DFT results

## Al3Pt2 in P-3m1, +1.5% equibiaxial strain in (0001)
MEAM (force field) results
strain energy Es: 7.160 meV/atom
⟨σ∥⟩ (tension positive): 4.599 GPa

## Li2ZrN2 in P-3m1, +2% uniaxial strain along [11-20]
PBEsol results
strain energy Es: 3.994 meV/atom
applied uniaxial stress (σ > 0 for tension): 6.411 GPa